Simulation summary

formula  space group  case  functional  remark  result
Ni1 Pd1 Zr4  Cmmm  -  r²SCAN  -  avg. Bader charge (Ni) -1.31 e; avg. Bader charge (Pd) -1.65 e
Ga3 Sm5  I4/mcm  -  r²SCAN  -  worst-axis resistivity scaling figure of merit ρ0 × λ 70.8 ×10⁻¹⁶ Ω m²; current spin polarisation P -12 %
Li1 S3 Se4 Si1 Sm3  P63  -  HSE  -  ΔHf -1.8 eV/atom
Ag2 F6 Zr1  P21/c  -  r²SCAN  -  number of electrons in occupied 4d states per Ag atom 10; centroid of the occupied Ag 4d PDOS (E_VBM = 0) -0.60 eV; number of electrons in occupied 4d states per Zr atom 1.5; centroid of the occupied Zr 4d PDOS (E_VBM = 0) -4.93 eV; number of electrons in occupied 2p states per F atom 5.6; centroid of the occupied F 2p PDOS (E_VBM = 0) -3.90 eV
Pt3CrO8  P63mc  at 600 K  r²SCAN  -  κ_lat 15 W/m·K; κ_lat without phonon-isotope scattering 15 W/m·K; lattice thermal conductivity at a grain size of 100 nm 8.9 W/m·K; lattice component of thermal diffusivity 4.7 mm²/s; isochoric heat capacity Cv 3.28 MJ/(m³ K); anharmonic phonon line width in % of frequency (heat-capacity-weighted average) 1.1
TiN(001)–ZrO2(110) (polar orthorhombic hafnia structure) interface  -  -  r2SCAN+rVV10  this method failed a lab check: a work of adhesion's change between two substrates  separation work 1.49 J/m²; Wad (capped at 2γ_metal) 1.49 J/m²; θc 100 °
(10-10)-oriented Ba5 Cr5 O14 surface  P-3m1  -  r²SCAN  -  work function φ 3.3 eV
full-Heusler Fe2TiSi  -  Al substituting for Si (AlSi)  r2SCAN with HSE06 band edges  -  transition level ε(0/1−) measured from the VBM 0.00 eV; transition level ε(0/1−) measured down from the CBM 1.93 eV
ordered Mg0.75Zn0.25S  R-3m  -  PET-MAD-S 1.6 (machine-learned potential)  -  ΔHf -1.5 eV/atom
C38H22Br2N2O6Zn  P-1  -  HSE  -  theoretical min. direct gap 2.27 eV; theoretical band gap with SOC 2.25 eV
Al3 Zn1 Zr2  R-3m  -  SCAN+rVV10  -  atomic volume 17 Å^3/atom
amorphous Si86Ca8B6 oxynitride with 35% N  -  -  r2SCAN+rVV10  a learned potential made the glass  dielectric constant (electronic part) 2.82; static dielectric constant 6.22
FePd3Tl  Cmmm  -  r²SCAN  the magnetic order is undecided  magnetization M 0.8 μB/atom
Al1 O1 Zr6  R-3  -  r²SCAN  -  principal EFG component Vzz at the Zr site 1.67 ×10²¹ V/m²; asymmetry parameter η of the Zr EFG tensor 0.87; magnitude of the Zr quadrupole coupling constant 7.10 MHz; max. NQR freq. (Zr) 1.92 MHz; principal EFG component Vzz at the Al site 0.93 ×10²¹ V/m²; asymmetry parameter η of the Al EFG tensor 0.00
MgZnGa14  Cmmm  -  r²SCAN  -  ΔHf 0.1 eV/atom
O2 S1 Sc1 Y1  P21/m  -  r²SCAN  -  number of electrons in occupied 3p states per S atom 4.9; centroid of the occupied S 3p PDOS (E_VBM = 0) -1.22 eV